Computed values

When Ru<sub>2</sub>NiCuAl<sub>6</sub> (space group Amm2) is calculated with PBEsol, the density of states within about 0.2 eV of the Fermi level is 0.469 states/eV per atom.
When TiIr (space group P4/mmm) (+1.6% uniaxial strain along [110]) is calculated with HSE06, the density of states within about 0.2 eV of the Fermi level is 0.591 states/eV per atom, the mean Fermi velocity is 5.677 10⁵ m/s, the energy relative to the unstrained cell is 2.072 meV/atom and the uniaxial stress, positive in tension is 2.952 GPa.
When LaPdCuLi (space group R3m) (shear strain of +2.4% between the [11-20] and [1-100] directions) is calculated with HSE06, the density of states within about 0.2 eV of the Fermi level is 0.396 states/eV per atom, the mean Fermi velocity is 5.375 10⁵ m/s, the energy relative to the unstrained cell is 1.008 meV/atom and the shear stress is 0.619 GPa.
When PdNi<sub>2</sub>Sn<sub>4</sub> (space group R-3m) (pressurized to 8 GPa) is calculated with BLYP, the density of states within about 0.2 eV of the Fermi level is 0.325 states/eV per atom.
When MgHfPtZn (space group F-43m) (at 10 GPa) is calculated with HSE06, the density of states within about 0.2 eV of the Fermi level is 0.330 states/eV per atom and the mean Fermi velocity is 4.891 10⁵ m/s.
We ran HSE06 on LiYbCd (space group P-6m2) and found that its density of states within about 0.2 eV of the Fermi level is 0.525 states/eV per atom.
When Mo<sub>4</sub>IrRhCu<sub>2</sub> (space group P4/mmm) (-1.5% biaxial strain parallel to (001)) is calculated with PBEsol, the density of states within about 0.2 eV of the Fermi level is 1.058 states/eV per atom, the energy relative to the unstrained cell is 7.521 meV/atom and the mean in-plane stress, positive in tension is -6.292 GPa.
When europium(III) oxybromide (space group P4/nmm) is calculated with r2SCAN+D3(BJ), the density of states within about 0.2 eV of the Fermi level is 0.453 states/eV per atom, the spin polarisation near the Fermi level is 99.93 % and the largest spin moment on one atom is 5.934 μB.